First-principles data

r2SCAN gives potassium magnesium carbonate in #8 a density of 2.57 g/cm³, an energy above competing phases of 67 meV/atom and a cohesive energy of 5.24 eV/atom. In experiments on K2Mg(CO3)2 (amorphous), the density is 2.39 g/cm³ (glass).

rSCAN gives rhombohedral sodium azide (starting from the R3m structure) (remark: doubtful: it includes the strain energy of another functional's geometry) an energy of formation of -0.13 eV per atom. In the lab, NaN3 (R-3m) shows a formation enthalpy of 22 kJ/mol (298 K).

LDA predicts that the (1 1 1) face of Cu3Au-type Ni3Pt (film thickness 4.2 Å) (remark: doubtful: it includes the strain energy of another functional's geometry) has a surface energy of 2.57 J/m².

LDA gives perovskite AlTi3C a lowest optical phonon at the zone centre (negative if imaginary) of 230.3 cm⁻¹.

PBEsol+DMFT at 600 K predicts that Cr3LaO6 in #12 (double counting: following, kelvin: 600) has a magnetic ions' share of the states at the poorer edge of the gap by DMFT, taken as 0 if there is no gap or a wide band sets it of 79 %.

r2SCAN+rVV10 predicts that TlNaB2S6 in #2 has a calculated band gap of 2.16 eV.

PBE predicts that Pb2BaAs2 in #164 has a lowest optical phonon at the zone centre (negative if imaginary) of 50.94 cm⁻¹.

r2SCAN predicts that Al8MgSc4 in #87 has a net moment of 0.00 μB per atom.

DD-RSH-CAM with spin-orbit coupling gives CsK2Sb in Fm-3m a calculated band gap of 1.98 eV. Experiment gives CsK2Sb (Fm-3m) a band gap of 1.0 eV.

r2SCAN+rVV10 gives a nanosheet of SnPbSe2Te in #160 (2-layer-thick film) a cleavage energy of 0.39 J/m².

r2SCAN+rVV10 gives lithium hexafluorozirconate in #162 a static permittivity of 8.8.

PBEsol gives InSc2Na3S6 in #12 a longitudinal speed of sound in a polycrystal of 5.516 km/s, a transverse speed of sound in a polycrystal of 3.196 km/s and an elastic Debye temperature of 388.6 K.

r2SCAN gives NiMn2PN4 in Cm a net moment of 0.00 μB per atom.

r2SCAN gives CrSrSiO5 in #15 a largest spin moment on one atom of 2.190 μB.

r2SCANh gives GaPdO2 in #166 a volume of 11.2 Å³ per atom.

r2SCAN predicts that Pd2Lu7Te2 in #44 has a density of 10.05 g/cm³, an energy above competing phases of -12 meV/atom, a cohesive energy of 4.79 eV/atom and a states at Fermi level of 0.77 per eV per atom.

r2SCAN+rVV10 gives lithium zinc germanate in #31 a density of 4.24 g/cm³, an energy above competing phases of -20 meV/atom and a cohesive energy of 4.62 eV/atom.

PBEsol predicts that NaNSiO in #160 has an energy of formation of -0.59 eV per atom.

HSEsol gives aluminum antimonide in #216 (uniaxial strain ε = -1.5% along [110]) a calculated band gap of 1.64 eV. Experimentally, unstrained AlSb (sphalerite, F-43m) has a band gap of 1.6 eV (298 K).

r2SCAN predicts that Ta2CuSe4 in #26 has a volume of 20.7 Å³ per atom.

r2SCAN+rVV10 predicts that RbCsTe in #216 has an energy of formation of -1.20 eV per atom.

PBEsol+DMFT at 600 K gives VMgO3 in #161 (double counting: following, kelvin: 600) a magnetic ions' share of the states at the poorer edge of the gap by DMFT, taken as 0 if there is no gap or a wide band sets it of 0.0 %.

r2SCAN, from the optical spectrum predicts that Co2LiAs2 in #139 has a plasma energy of the free electrons of 3.49 eV.

r2SCAN+rVV10 gives cesium aluminum chloride in #88 a centre of the filled Cs p states of -5.66 eV and a height of the Cl p band's lower edge above the Cs p band's upper edge of 2.29 eV.